1. Tl$_2$HgBr$_4$ [C2/m]: DFT-PBEsol mean electron mass 0.50 m_e